Calculated properties

- trigonal TaW3S2Se4Te2 (space group P3m1): rev-vdW-DF2 formation energy -0.55 eV/atom
- cubic Zn4RhLa (space group F-43m): r2SCAN shifted to the HSE06 gap refractive index at long wavelengths 5.36, electronic permittivity 28.8, refractive index at 589 nm 5.31, onset of direct absorption at 1 per μm 0.97 eV, computed onset above band gap 0.43 eV, onset of direct absorption at 10 per μm 1.13 eV
- trigonal CrNaS2 (space group P-3m1): r2SCAN density 3.211 g/cm³, mean distance to the nearest neighbour 2.538 Å, lattice constant a 3.560 Å, lattice constant c 6.552 Å, mean distance from the Cr site to its 6 nearest neighbours 2.435 Å; vs expt.: CrNaS2 (caswellsilverite, R-3m): density = 3.3 g/cm³ (calculated from cell, X-ray)
- orthorhombic AuCuSc4Hf2 (space group Pmmm), superlattice period 2 + 2: BEEF-vdW volume 20.9 Å³/atom